rhombohedral InHf4Te8 (R-3m, #166) / r2SCAN+rVV10 / occupation n_5p per Te atom 4.4 / band center ε_5p − E_F of occupied Te states -3.30 eV